DFT results

Pb₂AgNaBr₆ (No. 146) by r2SCAN+rVV10 → m_e* 1.00 mₑ
BiLiRbCs (No. 11) by r2SCAN+D3(BJ)-ATM → m_e* 0.17 mₑ
Li2PbP2O7 (R32) by r²SCAN → m_e* 1.60 mₑ
Ga₂Al₂LuN₅ (No. 160) by MGGAC → m_e* 0.27 mₑ
orthorhombic MnNaO₂ by r2SCAN+U → m_e* 1.60 mₑ
C12H11BrO4S (P-1) by r2SCAN+rVV10 → m_e* 3.60 mₑ
RuNdBa₂O₆ (No. 12) by r²SCAN → m_e* 0.88 mₑ
AlGaSeS (No. 156), ultrathin sheet, 1 monolayer by r2SCAN+D3(BJ) → m_e* 0.53 mₑ
NaSmSiO4 (Pnma) by r²SCAN → m_e* 0.54 mₑ
Au5BiF8 (C2/m) by SOGGA11 → m_e* 0.49 mₑ
InBi₂O₄Br (No. 123) by r²SCAN → m_e* 0.27 mₑ
Be₂Sr₃O₅ (No. 14) by r²SCAN → m_e* 0.45 mₑ
K₂B₁₂F₁₂ (No. 15) by r²SCAN → m_e* 0.75 mₑ
Zn₂MgSrH₄F₄ (No. 65) by GLLB-SC → m_e* 0.46 mₑ
BiBa₄SbO (No. 107) by r2SCAN+rVV10 → m_e* 0.25 mₑ
Cs2SnCl4Br2 (I4/mmm) by N12 → m_e* 0.64 mₑ
PtSnZrSe₆ (No. 8) by HSE06+D3(BJ) (remark: doubtful) → m_e* 0.60 mₑ
C₆H₁₆Cl₂GeN₈ (No. 15) by r2SCAN+rVV10 → m_e* 5.50 mₑ
AgGaS2 (R-3m), +0.75% shear strain between [11-20] and [1-100] by GGA-PBEsol (remark: doubtful) → m_e* 0.30 mₑ
HgRbBrCl₂ (No. 63) by r2SCAN+rVV10 → m_e* 0.49 mₑ
Pb2BO3Br (P321) by LAK → m_e* 0.84 mₑ
In5AlP2As4 (R3) by LDA → m_e* 0.03 mₑ
MnPdO4 (P21/c) by r2SCAN+U → m_e* 0.99 mₑ
Y₃CmZr₄O₁₄ (No. 166) by r²SCAN → m_e* 0.74 mₑ
Fr2AsOF5 (I4mm), -1.6% uniaxial strain along [110] by MVS → m_e* 0.69 mₑ
SnAcKO₄ (No. 107) by r²SCAN → m_e* 0.41 mₑ
C₂₄H₁₆ (No. 4), external pressure of 8 GPa by rVV10 (remark: doubtful: the gap is so narrow that the bands may be inverted) → m_e* 0.87 mₑ
Hf₃CaSr₂O₉ (No. 6) by GGA-PBEsol → m_e* 0.70 mₑ
SnCrBeF₆ (No. 1) by r2SCAN+U+rVV10 → m_e* 2.10 mₑ
33R-SiC (R3m), -1.2% biaxial strain in the (10-10) plane by r²SCAN → m_e* 0.46 mₑ [lab value: unstrained SiC (phase not stated): electron mass = 0.6 m_e (mean value)]
RbK2Cu3As2 (R-3m) by GGA-PBEsol → m_e* 0.33 mₑ
SrBiF5 (Immm) by r²SCAN → m_e* 0.61 mₑ